CaIr2SiP in I4mm by DFT (PBEsol) => volume 15.9 Å³ per atom
GaB<sub>3</sub>N<sub>3</sub>As in Cm, 2D sheet, 1-layer slab by PBE+D3(BJ) => cleavage energy 0.42 J/m²